First-principles data

Q: What does HSE give for TeSe2 (space group No. 92)?
A: The volume of the conventional unit cell is 379.8 Å³, the number of atoms in the cell is 12 and the volume per atom is 31.65 Å³.

Task: estimate the r²SCAN result for SrIr2Al9 (space group No. 141).
Answer: volume of the conventional unit cell (Z = 4) 808.8 Å³

Task: estimate the PET-OMat-S (machine-learned potential) result for Co2ZrSi2 (space group I4/mmm).
Answer: volume of the conventional unit cell (10 atoms) 135.6 Å³ and volume per atom 13.56 Å³

Task: estimate the BEEF-vdW result for defect chalcopyrite CdIn2Te4.
Answer: cell volume 532.4 Å³, number of formula units Z 2 and volume per atom 38.03 Å³

Task: estimate the MACE-MPA-0 (machine-learned potential) result for Nb3Au4 (space group No. 139).
Answer: unit-cell volume 250.9 Å³, number of atoms in the cell 14 and volume per atom 17.92 Å³

Q: What does PBEsol+D3(BJ) give for GaTeH (space group No. 1) (remark: doubtful: it relaxed to a cell whose proportions differ from the given one's by over 8%)?
A: The unit cell volume (6 atoms) is 132.7 Å³.

Task: estimate the SevenNet-0 (machine-learned potential) result for LuScCu2O2SeS (space group No. 44).
Answer: volume of the unit cell (32 atoms) 471.1 Å³

Q: What does r²SCAN+rVV10 give for BaSr2In2As4 (space group No. 12)?
A: The unit cell volume (Z = 2) is 522.4 Å³ and the volume per atom is 29.02 Å³.

Task: estimate the r²SCAN+rVV10 result for Ba3SeS2 (space group No. 164).
Answer: unit-cell volume 202.5 Å³, number of atoms in the cell 6 and volume per atom 33.75 Å³

Q: What does r²SCAN give for Sr2AmRuO6 (space group No. 14)?
A: The unit cell volume is 277.8 Å³, the number of formula units Z is 2 and the volume per atom is 13.89 Å³.

Q: What does r²SCAN+rVV10 give for Ni2SnTe3 (space group No. 7)?
A: The unit cell volume is 252.5 Å³, the number of atoms in the cell is 12 and the volume per atom is 21.04 Å³.

Task: estimate the r²SCAN result for Sc2V3Si4 (space group No. 14).
Answer: unit cell volume (Z = 2) 266.9 Å³

Task: estimate the r²SCAN result for YFeSi (space group No. 129).
Answer: volume of the conventional unit cell (Z = 2) 109.7 Å³

Task: estimate the PBE+D3(BJ) result for WMo2VS8 (space group Imm2).
Answer: conventional cell volume (24 atoms) 409.2 Å³

Q: What does r²SCAN+rVV10 give for Cs2LiLaI6 (space group No. 164)?
A: The conventional cell volume (Z = 1) is 437.1 Å³.

Task: estimate the r²SCAN result for tetragonal AgInSe2.
Answer: unit-cell volume 449.4 Å³ and number of atoms in the cell 16